formula, space group, method, result
wurtzite-stannite Cu2CdSiSe4, -, HSE06 + SOC, "undoped Seebeck coefficient (a, 900 K) -549 μV/K; undoped Seebeck coefficient (b, 900 K) -700 μV/K; undoped Seebeck coefficient (c, 900 K) -701 μV/K"
rhombohedral Sb4Se3, R-3m, HSE06 + SOC, "undoped Seebeck coefficient (a, 300 K) 35 μV/K; undoped Seebeck coefficient (a, 600 K) 38 μV/K"